At the optB88-vdW level, ordered PbS0.5Se0.5 (space group No. 166) shows a conventional cell volume (hexagonal axes, 12 atoms) of 348.8 Å³.
At the AM05 level, Hf2W2N3 (space group No. 44) shows a conventional cell volume (14 atoms) of 162.9 Å³ and a volume per atom of 11.64 Å³.